Calculated properties

Formula, Space group, System, Method, Remark, Result
cinnabar-type mercury(II) selenide, -, "La_Hg, under the most favorable growth conditions for the defect", r2SCAN+rVV10 with HSE06 band edges, further charges may be stable, formation energy with Fermi level at valence band top (charge +1) 0.20 eV; formation energy with Fermi level at valence band top (charge 0) 1.61 eV
hexagonal Y4N3S, "P63/mmc, No. 194", -, r2SCAN, -, unscreened plasma energy of free electrons 3.21 eV; least unscreened plasma energy over polarisations 0.90 eV; lowest plasmon 1.68 eV; interband onset 0.61 eV; width of clear window above plasmon 1.24 eV; sunlight absorbed by an opaque piece 59 %